DFT results

When CsVCl₆ (F4̄3m) is calculated with RS-DDH, the calculated band gap is 3.60 eV.
When a (010)-oriented SrAg₂SiSe₄ surface (I222) (top layer 2 Se, then SrAg₂Si, from the bulk band edges) is calculated with r2SCAN+rVV10, the surface electron affinity is 4.13 eV.
We ran r2SCAN+U on Ba₂MnF₇ (P2₁/c) (remark: the magnetic order is undecided) and found that its largest atomic moment is 3.28 μB, its magnetisation is 0.31 T and its lead of parallel spins over the best other order is 0.0 meV per magnetic atom.
When Ba₃Sr₂CaPd₃Ag₃ (C2) is calculated with r²SCAN, the volume is 30.5 Å³/atom.
We ran r²SCAN on Ca₂Au₃InAl₄ (P4̄m2) and found that its states at the Fermi level is 0.41 per eV per atom.
When Pt₁₂In₃Sb (P4/mmm) is calculated with r²SCAN, the absorption of a small sphere in water (400 to 700 nm) is 10 μm²/μm³ and the absorption of a small sphere in water (700 to 1350 nm) is 2.5 μm²/μm³.
We ran r²SCAN on Zn2PSb3 (Cmc21) and found that its lattice constant a is 12.79 Å, its lattice constant b is 7.314 Å, its lattice constant c is 7.027 Å, its density is 5.326 g/cm³, its mean distance to the nearest neighbour is 2.576 Å and its mean distance from Sb to its 4 nearest neighbours is 2.612 Å.
When K₂VI₄Br₂ (C2/m) is calculated with r2SCAN+U+rVV10, the magnetic moment is 0.11 μB/atom.
We ran r²SCAN on Ag₂ZrTeO₆ (R3̄) (temp. 600 K) and found that its lattice thermal conductivity (a) is 2.2 W/(m K), its lattice thermal conductivity (b) is 2.2 W/(m K) and its lattice thermal conductivity (c) is 2.2 W/(m K).
When Fe₅Ga (Cmmm) is calculated with PBEsol, the lowest optical phonon at the zone centre (negative if imaginary) is 99.31 cm⁻¹.
When Mg₃Ga₃Si₂SbO₁₄ (P321) is calculated with r²SCAN (remark: doubtful), the hole mass (harmonic mean over directions) is 3.254 m_e.
When Y₂Sc₂Rh (C2/c) is calculated with r²SCAN, the electrons outside the atoms per formula unit is 0.36.
When KMnPuBr₆ (P3̄1c) is calculated with r2SCAN+U, the energy above hull is 20 meV/atom and the density is 4.21 g/cm³.
When Rb₂Cd₂Te₂Se (C2/m) is calculated with r2SCAN+rVV10, the mean Bader basin volume (Rb) is 30.6 Å³, the mean Bader basin volume (Cd) is 23.2 Å³, the mean Bader basin volume (Te) is 51.8 Å³ and the mean Bader basin volume (Se) is 39.4 Å³.
When Hf₆Pt₇Al₁₆ (Fm3̄m) is calculated with r²SCAN, the unscreened plasma energy of free electrons is 2.85 eV, the sunlight absorbed by an opaque piece is 50 %, the daylight through a 10 nm film is 27 % and the mean interband ε2 from 800 to 2500 nm is 22.
When KCuGaF₆ (P2₁/c) is calculated with HSE06, the sizes of the largest moments within atomic spheres (Cu) is 0.82 μB.
When a TiN(100) [Fm3̄m] contact to AlGaN₂(010) [Pmc2₁] [wurtzite (10-10)] is calculated with r2SCAN+rVV10 with HSE06 band edges (remark: this method failed a lab check: a barrier's change between two metals on one substrate), the electron barrier is 1.82 eV and the hole barrier is 2.57 eV.
We ran r²SCAN on Zn₂SeS (P4̄m2) and found that its mean linear thermal expansion at 300 K is 7.7 ppm/K, its mean linear thermal expansion from 300 to 1000 K is 8.3 ppm/K, its fully quasi harmonic thermal expansion at 300 K is 7.9 ppm/K, its mean Gruneisen parameter at 300 K is 0.89, its thermal pressure at 300 K is 1.6 MPa/K and its zero point swelling is 0.47 % of volume.
When SrAu2Al (Pnma) is calculated with r²SCAN, the bulk modulus is 70 GPa.
When CaMg₂Si₂ (I4/mmm) is calculated with r²SCAN, the shear modulus is 35.9 GPa, the Young's modulus is 89.5 GPa, the Poisson ratio is 0.24, the density is 2.25 g/cm³, the hydrostatic bulk modulus is 57.9 GPa and the universal anisotropy index is 0.24.
We ran vdW-DF-cx on Sn3Ge (Fm-3m) and found that its volume is 25.2 Å³/atom.
We ran r²SCAN on Na₂NbF₆ (P4₂/mnm) and found that its electrons per atom (filled shells, Nb 4d) is 2.5, its band centre from the valence band top (filled shells, Nb 4d) is -5.60 eV, its electrons per atom (filled shells, F 2p) is 5.6 and its band centre from the valence band top (filled shells, F 2p) is -6.46 eV.
We ran r2SCAN+U on sodium trifluoromanganate (NaMnF₃) (R3c) and found that its mean spins with what they induce (Mn) is 5 μB.
We ran r2SCAN+U on FeAlF₆ (R3̄) and found that its nearest neighbours (Al–F) is 1.81 Å and its nearest neighbours (Fe–F) is 1.94 Å.